Computed values

compound & space group & functional & result \\
\hline
orthorhombic ordered Hf$_{0.75}$Ti$_{0.25}$O$_{2}$ & No. 38 & r2SCAN & unit cell volume (24 atoms) 256.6 Å³ \\
rhombohedral W$_{3}$Ta$_{2}$ & No. 166 & vdW-DF-cx & cell volume V (hexagonal axes) 247.5 Å³; number of atoms in the cell 15 \\
triclinic Zn$_{8}$P$_{2}$SeS$_{3}$Br$_{2}$ & No. 1 & HSE06 & volume of the unit cell (Z = 1) 356.0 Å³; volume per atom 22.25 Å³ \\
monoclinic Sn$_{3}$In$_{3}$Pd$_{4}$ & No. 10 & PBEsol & cell volume (10 atoms) 201.7 Å³ \\
Ga3AlN3P & P3m1 & optB86b-vdW & cell volume V (8 atoms) 107.4 Å³ \\
rhombohedral MoFe$_{3}$O$_{6}$ & No. 148 & r2SCAN+U & volume of the conventional unit cell (hexagonal axes) 636.0 Å³; number of atoms in the cell 60; volume per atom 10.60 Å³ \\
orthorhombic CoIr & No. 62 & PBEsol & unit-cell volume 97.79 Å³; number of formula units Z 4; volume per atom 12.22 Å³ \\
YPtCrO5 & P-1 & r2SCAN+U & unit-cell volume (64 atoms) 695.7 Å³ \\
monoclinic AlGaBSb$_{3}$ & No. 8 & HSE03 & unit cell volume (Z = 2) 301.2 Å³ \\
tetragonal NaSrN & No. 107 & HSE06 & cell volume 104.6 Å³; number of formula units Z 2 \\
CuAu-type In$_{0.5}$Ga$_{0.5}$As & - & SevenNet-l3i5 (machine-learned potential) & volume of the conventional unit cell (4 atoms) 106.8 Å³ \\
LaIrIn & P-62m & r2SCAN & conventional cell volume (9 atoms) 209.4 Å³ \\